Simulation summary

TiSnTe2 in R-3m / HSE06 hybrid DFT / calculated bandgap: 0.0 eV
Zr2W2N3 in C2/m / HSE06 hybrid DFT / calculated bandgap: 0.0 eV